First-principles data

r²SCAN+rVV10 gives NiTe5Ti2 (P-3m1, No. 164) a volume of the unit cell of 415.8 Å³ and a number of formula units Z of 2. GGA-PBEsol predicts that BaMgSbF (P4/nmm) has a volume of the unit cell (8 atoms) of 201.5 Å³. GGA-PBEsol predicts that AlGa2N5Tl2 (R3m, No. 160) has a volume of the unit cell (hexagonal axes) of 401.0 Å³ and a number of formula units Z of 3. r²SCAN predicts that C5Hf3In2NY (P1, No. 1) has a volume of the unit cell of 163.1 Å³, a number of formula units Z of 1 and a volume per atom of 13.59 Å³. GGA-PBEsol gives Ge8SSe3Te4 (C2/m, No. 12) a volume of the unit cell of 743.1 Å³ and a number of formula units Z of 2. GGA-PBE predicts that CaZr2TaP4 (R-3m) has a volume of the unit cell (hexagonal axes) of 457.9 Å³ and a number of atoms in the cell of 24. r²SCAN gives manganese dioxide (Pa-3, No. 205) a volume of the unit cell (12 atoms) of 101.8 Å³. HSE06 gives CdGeLi2Se3Te (Cm, No. 8) a volume of the unit cell of 417.0 Å³ and a number of formula units Z of 2. GGA-PBEsol predicts that CdPbSeSn2Te3 (Pmmm, No. 47) has a volume of the unit cell (8 atoms) of 233.4 Å³. HSE06 gives Cd15Ga16N16O16Pb (P1, No. 1) a volume of the unit cell (Z = 1) of 865.9 Å³. SevenNet-0 (machine-learned potential) gives O6Si2Sn (C222, No. 21) a volume of the unit cell (Z = 2) of 297.9 Å³. r²SCAN predicts that CsO6PaU (Imma, No. 74) has a volume of the unit cell (36 atoms) of 718.2 Å³. SevenNet-0 (machine-learned potential) predicts that rocksalt rubidium chloride has a volume of the unit cell of 302.5 Å³ and a number of formula units Z of 4. r²SCAN+rVV10 gives MoSe2Te6W3 (P-6m2, No. 187) a volume of the unit cell of 292.0 Å³ and a number of formula units Z of 1. r²SCAN predicts that HfNa2Se3 (C2/m, No. 12) has a volume of the unit cell (24 atoms) of 568.8 Å³. GGA-PBEsol gives Mn3NPt (P-4m2, No. 115) a volume of the unit cell (5 atoms) of 56.55 Å³. r²SCAN predicts that CSi4Sn (Imm2, No. 44) has a volume of the unit cell of 222.5 Å³ and a number of atoms in the cell of 12. revTPSS gives rhombohedral perovskite cesium germanium trichloride a volume of the unit cell (hexagonal axes) of 498.2 Å³ and a number of atoms in the cell of 15. r²SCAN gives niobium dioxyfluoride (Cc, No. 9) a volume of the unit cell of 237.0 Å³ and a number of formula units Z of 4. r²SCAN gives CoHf2P4Sr (C2/m, No. 12) a volume of the unit cell of 596.2 Å³ and a number of formula units Z of 4. r²SCAN gives HgI2Pb2S2 (C2/m, No. 12) a volume of the unit cell (14 atoms) of 467.5 Å³ and a volume per atom of 33.39 Å³. r²SCAN predicts that half-Heusler HfPdSn has a volume of the unit cell (12 atoms) of 253.1 Å³ and a volume per atom of 21.09 Å³. CHGNet 0.3.0 (machine-learned potential) predicts that Ru3TaTi2 (Cmmm, No. 65) has a volume of the unit cell of 182.3 Å³, a number of atoms in the cell of 12 and a volume per atom of 15.19 Å³. rev-vdW-DF2 predicts that Se6Sn2Ti (C2/m, No. 12) has a volume of the unit cell of 444.1 Å³, a number of atoms in the cell of 18 and a volume per atom of 24.67 Å³.